Within DFT-r2SCAN, Co₄TiY [F-43m] is found to have an energy above hull of 132 meV/atom, a cohesive energy of 4.71 eV/atom, a states at Fermi level of 0.72 per eV per atom, an unenhanced Sommerfeld coefficient of 10.20 mJ/(mol K²) and a density of 7.37 g/cm³.
BiSn [I-4m2] was studied in r2SCAN+rVV10, where its energy above hull equals 91 meV/atom, its cohesive energy equals 2.92 eV/atom, its states at Fermi level equals 0.53 per eV per atom, its unenhanced Sommerfeld coefficient equals 2.48 mJ/(mol K²), its density equals 8.97 g/cm³ and its formation energy with spin-orbit coupling equals 0.105 eV/atom.